| formula | space group | theory | result |
|---|---|---|---|
| monoclinic Ta2Mo2C3 | C2/m, #12 | PBEsol | unit cell volume (14 atoms) 164.1 Å³ |
| cubic IrRhAl2 | Fm-3m, #225 | MACE-MPA-0 (machine-learned potential) | cell volume (Z = 4) 217.5 Å³ |
| orthorhombic MgCdTe2 | Amm2, #38 | HSE06 | unit cell volume (16 atoms) 563.8 Å³ |
| tetragonal Y2FeOs3Si4 | P-4m2, #115 | r²SCAN | unit cell volume (10 atoms) 163.7 Å³ |
| tetragonal TiPdSi2 | P4/mmm, #123 | PBE | cell volume (4 atoms) 57.37 Å³ |
| rhombohedral Bi2RuFeO6 | R3, #146 | AM05 | cell volume V (hexagonal axes, 30 atoms) 365.3 Å³ |
| orthorhombic MgTi5Al2 | Cmmm, #65 | LDA | unit cell volume 257.3 Å³; number of atoms in the cell 16; volume per atom 16.08 Å³ |
| LiCu4Mg27O32 | Pm-3m | r2SCAN+U+rVV10 | unit cell volume 588.8 Å³; number of formula units Z 1 |
| orthorhombic HfVC | Fmmm, #69 | r²SCAN | volume of the unit cell (24 atoms) 294.2 Å³ |
| cubic Ti2WGa | Fm-3m, #225 | r²SCAN | unit cell volume 250.1 Å³; number of formula units Z 4 |
| monoclinic Pd5Pb3 | C2/c, #15 | revTPSS | unit cell volume (Z = 4) 588.8 Å³ |
| CdPb4Se3Te2 | Cm | BEEF-vdW | unit-cell volume 633.9 Å³; number of formula units Z 2 |
| tetragonal HfZrBi | I4mm, #107 | PBEsol | unit cell volume 135.2 Å³; number of formula units Z 2 |
| rhombohedral Ba2AuP | R3m, #160 | LC-ωPBE+SOC | conventional cell volume (hexagonal axes) 451.4 Å³; number of formula units Z 3 |
| tetragonal Sr2PtH4 | I4/mmm, #139 | BEEF-vdW | unit cell volume 215.4 Å³; number of formula units Z 2 |
| tetragonal CsMg4PAs2 | P4/mmm, #123 | MACE-MPA-0 (machine-learned potential) | cell volume V 215.3 Å³; number of atoms in the cell 8 |
| rhombohedral Sn3Ge7 | R3m, #160 | PBEsol | volume of the unit cell (hexagonal axes) 790.8 Å³; number of atoms in the cell 30 |
| tetragonal TaNi2Ru | P42/mmc, #131 | r²SCAN | cell volume 102.9 Å³; number of atoms in the cell 8; volume per atom 12.86 Å³ |
| La2Pt5Zn3 | Ibam | r²SCAN | unit cell volume 770.4 Å³; number of formula units Z 4 |
| hexagonal MnPdSi | P-62m, #189 | r²SCAN | unit-cell volume (Z = 3) 128.6 Å³ |
| orthorhombic WTeO6 | Cmmm, #65 | MACE-MPA-0 (machine-learned potential) | unit cell volume 734.8 Å³; number of atoms in the cell 48 |
| rhombohedral Mo2Si5C7 | R3m, #160 | PET-OMAD-S (machine-learned potential) | conventional cell volume (hexagonal axes, 42 atoms) 460.2 Å³ |
| orthorhombic LaIr2Si | Cmcm, #63 | r²SCAN | volume of the unit cell 303.8 Å³; number of formula units Z 4 |
| rhombohedral KCoO2 | R-3m, #166 | PBEsol | cell volume (hexagonal axes) 130.3 Å³; number of formula units Z 3 |
| rhombohedral KF2 | R-3m, #166 | PBEsol | cell volume (hexagonal axes, Z = 6) 374.6 Å³; volume per atom 20.81 Å³ |
| triclinic ScWAs3 | P-1, #2 | r2SCAN+rVV10 | unit cell volume (80 atoms) 1477 Å³ |
| monoclinic Cu2AgAsSeS3 | Cm, #8 | PBEsol | unit-cell volume (16 atoms) 317.6 Å³ |
| Hf3VMoC5 | Cm | PET-OMat-S (machine-learned potential) | unit cell volume (20 atoms) 227.5 Å³; volume per atom 11.37 Å³ |
| hexagonal Zr2AsN | P63/mmc, #194 | r²SCAN | unit-cell volume (8 atoms) 126.8 Å³; volume per atom 15.85 Å³ |
| orthorhombic SrPbCuO2F2 | Cmcm, #63 | SevenNet-l3i5 (machine-learned potential) | conventional cell volume (28 atoms) 424.8 Å³ |
| Heusler NbCo2Al | Fm-3m, #225 | BEEF-vdW | volume of the conventional unit cell 212.7 Å³; number of atoms in the cell 16 |
| orthorhombic Hf2TiTa2OsAu2 | Pmma, #51 | PBEsol | volume of the conventional unit cell 277.6 Å³; number of formula units Z 2 |